Simulation summary

Compound	Symmetry	Case	Method	Result
monoclinic Cu2SiS3	Cc	at 300 K	r²SCAN	cubic forces at classical thermal displacements percent of harmonic 21; four phonon percent of heat carrying phonons scattering 11; tunnelling percent of conductivity 4
Ca3(BO3)P	P63/mmc	at 600 K	r²SCAN	cubic forces at classical thermal displacements percent of harmonic 20; four phonon percent of heat carrying phonons scattering 18; tunnelling percent of conductivity 25
Mn₂PdO₆	C2/m	T = 300 K	r2SCAN+U+rVV10	cubic forces at classical thermal displacements percent of harmonic 13; four phonon percent of heat carrying phonons scattering 3; tunnelling percent of conductivity 0.00
Ba3YInS6	R-3c	at 300 K	r2SCAN+rVV10	cubic forces at classical thermal displacements percent of harmonic 18; four phonon percent of heat carrying phonons scattering 4; tunnelling percent of conductivity 12
Cu₂GeS₃ (copper germanium sulphide)	Cmc2₁	T = 300 K	r²SCAN	cubic forces at classical thermal displacements percent of harmonic 21; four phonon percent of heat carrying phonons scattering 14; tunnelling percent of conductivity 2
ScZrMoO₆	P4₂nm	T = 300 K	r2SCAN+U	cubic forces at classical thermal displacements percent of harmonic 15; four phonon percent of heat carrying phonons scattering 10; tunnelling percent of conductivity 13
CsGdP₄O₁₂	P2₁/c	T = 300 K	r²SCAN	cubic forces at classical thermal displacements percent of harmonic 13; four phonon percent of heat carrying phonons scattering 13; tunnelling percent of conductivity 27
MnFeS₂	P4̄m2	T = 300 K	r2SCAN+rVV10	cubic forces at classical thermal displacements percent of harmonic 21; four phonon percent of heat carrying phonons scattering 18; tunnelling percent of conductivity 1
Sc₂VO₄(AsO₄)	I4̄m2	T = 300 K	r²SCAN	cubic forces at classical thermal displacements percent of harmonic 14; four phonon percent of heat carrying phonons scattering 11; tunnelling percent of conductivity 16
Sr₂SbH	P4/nmm	T = 600 K	r2SCAN+rVV10	cubic forces at classical thermal displacements percent of harmonic 25; four phonon percent of heat carrying phonons scattering 27; tunnelling percent of conductivity 7
Zn₂Mn₃O₈	C2/m	T = 300 K	r2SCAN+U	cubic forces at classical thermal displacements percent of harmonic 14; four phonon percent of heat carrying phonons scattering 8; tunnelling percent of conductivity 3
Mg2SeS	R-3m	at 300 K	r²SCAN	cubic forces at classical thermal displacements percent of harmonic 19; four phonon percent of heat carrying phonons scattering 12; tunnelling percent of conductivity 4
BaSr2CaSe4	P2/m	at 600 K	r2SCAN+rVV10	cubic forces at classical thermal displacements percent of harmonic 26; four phonon percent of heat carrying phonons scattering 16; tunnelling percent of conductivity 10
Ba₂MgGe₂O₇	P4̄2₁m	T = 600 K	r²SCAN	cubic forces at classical thermal displacements percent of harmonic 23; four phonon percent of heat carrying phonons scattering 17; tunnelling percent of conductivity 33
Y₂TeO₆	P2₁/c	T = 600 K	r²SCAN	cubic forces at classical thermal displacements percent of harmonic 19; four phonon percent of heat carrying phonons scattering 14; tunnelling percent of conductivity 21
K₂NiO₂	I4/mmm	T = 300 K	r2SCAN+U	cubic forces at classical thermal displacements percent of harmonic 27; four phonon percent of heat carrying phonons scattering 19; tunnelling percent of conductivity 5
Na₂SrP₄O₁₂	P4/nbm	T = 300 K	r²SCAN	cubic forces at classical thermal displacements percent of harmonic 13; tunnelling percent of conductivity 18
CoPtIrO₆	P3̄1c	T = 300 K	r2SCAN+U	cubic forces at classical thermal displacements percent of harmonic 14; four phonon percent of heat carrying phonons scattering 5; tunnelling percent of conductivity 3
CaGe₄O₉	C2	T = 600 K	r²SCAN	cubic forces at classical thermal displacements percent of harmonic 20; four phonon percent of heat carrying phonons scattering 10; tunnelling percent of conductivity 25
La2Cu2O5	C2/m	at 300 K	r²SCAN	cubic forces at classical thermal displacements percent of harmonic 17; four phonon percent of heat carrying phonons scattering 5; tunnelling percent of conductivity 6
CsSmCdTe3	Cmcm	at 300 K	r2SCAN+rVV10	cubic forces at classical thermal displacements percent of harmonic 22; four phonon percent of heat carrying phonons scattering 14; tunnelling percent of conductivity 8
KBa₃NbO₆	R3̄c	T = 600 K	r²SCAN	cubic forces at classical thermal displacements percent of harmonic 24; four phonon percent of heat carrying phonons scattering 14; tunnelling percent of conductivity 29
CoV₂S₆	C2/m	T = 300 K	r2SCAN+rVV10	cubic forces at classical thermal displacements percent of harmonic 15; four phonon percent of heat carrying phonons scattering 4; tunnelling percent of conductivity 1
BiCuZrS₄	Imma	T = 300 K	r²SCAN	cubic forces at classical thermal displacements percent of harmonic 19; four phonon percent of heat carrying phonons scattering 11; tunnelling percent of conductivity 10
K2AuP	Cmcm	at 300 K	r2SCAN+rVV10	cubic forces at classical thermal displacements percent of harmonic 26; four phonon percent of heat carrying phonons scattering 14; tunnelling percent of conductivity 8
GaAsO₄ (gallium(III) arsenate)	C222₁	T = 300 K	r²SCAN	cubic forces at classical thermal displacements percent of harmonic 15
Sr₃CoRuO₆	C2/c	T = 600 K	r2SCAN+U	cubic forces at classical thermal displacements percent of harmonic 22; four phonon percent of heat carrying phonons scattering 19; tunnelling percent of conductivity 34
CdBeTe2	Cm	at 300 K	r2SCAN+rVV10	cubic forces at classical thermal displacements percent of harmonic 20; four phonon percent of heat carrying phonons scattering 15; tunnelling percent of conductivity 1
Sr2AlSbTe5	Cmc21	at 300 K	r2SCAN+rVV10	cubic forces at classical thermal displacements percent of harmonic 21; four phonon percent of heat carrying phonons scattering 10; tunnelling percent of conductivity 18
Rb₂CuTaS₄	Fddd	T = 300 K	r2SCAN+rVV10	cubic forces at classical thermal displacements percent of harmonic 20; four phonon percent of heat carrying phonons scattering 18; tunnelling percent of conductivity 13
AgAl₃As₂Se₂	P4̄m2	T = 300 K	r²SCAN	cubic forces at classical thermal displacements percent of harmonic 18; four phonon percent of heat carrying phonons scattering 22; tunnelling percent of conductivity 5
AgHgAsS₃	Cc	T = 300 K	r²SCAN	cubic forces at classical thermal displacements percent of harmonic 22; four phonon percent of heat carrying phonons scattering 33; tunnelling percent of conductivity 39